* Hf2TaZn [P4/mmm]: r2SCAN meta-GGA unit cell volume (Z = 1) 76.68 Å³
* As2BaPt2 [I4/mmm, No. 139]: r2SCAN meta-GGA volume of the unit cell 420.6 Å³, number of atoms in the cell 20